Formula	Symmetry	Theory	ΔE_hull [meV atom⁻¹]	Atomisation energy per atom [eV/atom]	Electronic density of states at the Fermi level N(EF) [per eV per atom]	Bare Sommerfeld coefficient [mJ/(mol K²)]	Volumetric mass density [g/cc]	SOC-corrected formation energy [eV/atom]
Hf3Zr3CoAl2	P-62m	DFT (r2SCAN)	12	5.69	1.14	24.12	8.57	-0.353
BaAu5	R32	DFT (r2SCAN)	200	3.48	0.27	3.90	13.34	-0.265